GdIrZn$_{4}$ (F-43m) by r2SCAN meta-GGA → distance to the next valence band of its spin 0.67 eV
Cl$_{6}$CsHOs (P-1) by r2SCAN+rVV10 → distance to the next valence band of its spin 0.42 eV
Br$_{6}$Li$_{2}$MnNa (P1) by r2SCAN+U+rVV10 → distance to the next valence band of its spin 0.18 eV, distance to the valence top of the other spin 0.25 eV
Rb2MnGeTe4 (I-42m) by r2SCAN+rVV10 → distance to the next valence band of its spin 0.00 eV